Calculated properties

compound	space group	expt.	theory	remark	result
NaSb	P2₁/c	band gap 0.82 eV	r²SCAN	-	r2SCAN gap without SOC 0.71 eV
glassy Sn₀.₇₄Si₀.₂₆O₂	-	-	r²SCAN+rVV10	a learned potential made the glass	ion-clamped dielectric constant 3.65; static dielectric constant ε0 11.9